Calculated properties

When AgCuSb2Se4 in C2 is calculated with r²SCAN+rVV10, the electronic DOS at the Fermi energy is 0.017 per eV per atom.